DFT results

When monoclinic LaCN₂Cl (P2₁/m, monoclinic) is calculated with PET-OMAD-S (machine-learned potential), the unit cell volume (10 atoms) is 159.8 Å³.
When trigonal GeSi₂C₂Sn (P3m1, trigonal) is calculated with rev-vdW-DF2, the unit cell volume is 92.04 Å³ and the number of formula units Z is 1.
When orthorhombic SrCaTi₂O₆ (Pmn2₁, orthorhombic) is calculated with r²SCAN+rVV10, the unit cell volume is 229.4 Å³ and the number of formula units Z is 2.
When L10 FePt is calculated with r2SCAN meta-GGA, the volume of the conventional unit cell is 27.82 Å³ and the number of atoms in the cell is 2.
We ran PET-OMAD-S (machine-learned potential) on tetragonal TiSi₅Mo₂Ru₄ (I4/mmm, tetragonal) and found that its unit cell volume (24 atoms) is 311.4 Å³ and its volume per atom is 12.98 Å³.
We ran PET-MAD-S 1.6+D3(BJ) (machine-learned potential) on orthorhombic IrNbS (Pmn2₁, orthorhombic) and found that its unit cell volume (6 atoms) is 107.3 Å³.
When trigonal CaRhSbO₆ (P3̄1c, trigonal) is calculated with r2SCAN meta-GGA, the cell volume is 234.7 Å³ and the number of formula units Z is 2.
When ε-Bi2O3 (Pccn) is calculated with SevenNet-0+D3(BJ) (machine-learned potential), the cell volume V (20 atoms) is 344.4 Å³.
We ran r2SCAN meta-GGA on orthorhombic Cs₂NiSbAs (Amm2, orthorhombic) and found that its volume of the unit cell is 707.0 Å³, its number of formula units Z is 4 and its volume per atom is 35.35 Å³.
When monoclinic Na₅GaPb₂ (P2₁/m, monoclinic) is calculated with r2SCAN meta-GGA, the unit cell volume (Z = 2) is 498.4 Å³.
When triclinic Cu₂Ti₃O₇ (P1̄, triclinic) is calculated with r²SCAN+U, the unit cell volume (Z = 2) is 295.7 Å³ and the volume per atom is 12.32 Å³.
We ran DFT (PBEsol) on KNaZn2Bi2 (P4mm) and found that its unit cell volume is 169.1 Å³ and its number of formula units Z is 1.
We ran r2SCAN meta-GGA on hexagonal SrP (P6̄m2, hexagonal) and found that its cell volume V is 115.4 Å³ and its number of formula units Z is 2.
We ran r2SCAN meta-GGA on monoclinic B₅P₂AsBi₂ (C2, monoclinic) and found that its conventional cell volume is 301.6 Å³ and its number of formula units Z is 2.
When orthorhombic Ba₂AgAuIn (Imm2, orthorhombic) is calculated with vdW-DF2 (remark: doubtful: it relaxed to a cell whose proportions differ from the given one's by over 8%), the cell volume (Z = 2) is 357.9 Å³.
We ran DFT (PBEsol) on orthorhombic Cu₂HgSnSSe₃ (Aem2, orthorhombic) and found that its volume of the conventional unit cell is 751.2 Å³ and its number of formula units Z is 4.